PBE+D3 run on Al2NP [P3m1, no. 156] (remark: doubtful) finished: unit cell volume (8 atoms) = 119.5 Å³
optB88-vdW run on Pd2Au2Zn [I4/mmm, no. 139] finished: cell volume (10 atoms) = 159.7 Å³
DFT-r2SCAN run on Sc2GeO4 [R-3m, no. 166] finished: volume of the conventional unit cell (hexagonal axes) = 277.2 Å³, number of atoms in the cell = 21
SevenNet-0+D3(BJ) (machine-learned potential) run on HfSnO4 [Cmmm] finished: unit cell volume (Z = 2) = 149.6 Å³
PET-OMAD-S (machine-learned potential) run on Ag6ZnTl [P4/mmm, no. 123] finished: unit cell volume = 137.2 Å³, number of atoms in the cell = 8
DFT-PBEsol run on YPdAs2 [P4/nmm, no. 129] finished: cell volume V (Z = 2) = 151.3 Å³
DFT-r2SCAN run on Sr2Ca3O5 [P21/m] finished: unit cell volume = 604.0 Å³, number of formula units Z = 4
DFT-HSE06 run on Ba2EuSbO6 [Fm-3m, no. 225] finished: cell volume V (Z = 4) = 611.6 Å³
DFT-PBEsol run on Hg3Zn4S5Se2 [R3m, no. 160] finished: cell volume (hexagonal axes) = 950.5 Å³, number of formula units Z = 3
DFT-r2SCAN run on ZrCrFe [Cmcm, no. 63] finished: cell volume V (Z = 8) = 378.5 Å³, volume per atom = 15.77 Å³
DFT-r2SCAN run on EuGaSi [P63/mmc, no. 194] finished: conventional cell volume (Z = 2) = 132.4 Å³, volume per atom = 22.07 Å³
MACE-MPA-0 (machine-learned potential) run on Ti3Mo [P4/nmm, no. 129] finished: volume of the conventional unit cell (Z = 2) = 134.5 Å³, volume per atom = 16.81 Å³
r²SCAN+rVV10 run on RuTa2O7 [P1, no. 1] finished: unit cell volume (20 atoms) = 229.6 Å³
DFT-PBEsol run on Ta3Bi4 [I4/mmm, no. 139] finished: cell volume V = 350.4 Å³, number of atoms in the cell = 14, volume per atom = 25.03 Å³
PET-OMAD-S (machine-learned potential) run on InAlN2 [P3m1, no. 156] finished: cell volume = 103.4 Å³, number of formula units Z = 2, volume per atom = 12.92 Å³
SevenNet-l3i5 (machine-learned potential) run on GaAlO3 [Cm, no. 8] finished: unit cell volume (Z = 4) = 205.9 Å³
DFT-PBEsol run on actinium dihydride [Fm-3m, no. 225] finished: cell volume V (Z = 4) = 199.1 Å³
DFT-r2SCAN run on Mn4Ni3Cu9 [P4/mmm, no. 123] finished: unit cell volume (16 atoms) = 190.4 Å³, volume per atom = 11.90 Å³
DFT-PBEsol run on sodium cobalt oxide [P-3m1, no. 164] finished: volume of the conventional unit cell (4 atoms) = 37.78 Å³, volume per atom = 9.446 Å³
HSE06+D3 run on N2S3Cl [Pbca, no. 61] finished: unit cell volume = 896.2 Å³, number of formula units Z = 8
DFT-HSE06 run on stannite copper manganese tin selenide finished: unit-cell volume (16 atoms) = 386.6 Å³, volume per atom = 24.16 Å³
DFT-r2SCAN run on In2AlGaO6 [Pm, no. 6] finished: conventional cell volume = 111.8 Å³, number of formula units Z = 1
DFT-PBEsol run on Hf3TiSi2Ge2 [Fmmm, no. 69] finished: volume of the conventional unit cell (32 atoms) = 543.3 Å³
PET-OMAD-S (machine-learned potential) run on Mg4Ag4Bi3Sb [P-43m, no. 215] finished: cell volume V = 286.6 Å³, number of atoms in the cell = 12, volume per atom = 23.88 Å³